Calculated properties

* Ca<sub>24</sub>Mg<sub>7</sub>O<sub>32</sub>Pt [Fmmm, #69]: PBE0 magnetic moment 0.00 μB per formula unit
* IMoP [P-6m2, #187]: rev-vdW-DF2 (remark: another spin order may be lower) magnetic moment 1.03 μB/formula unit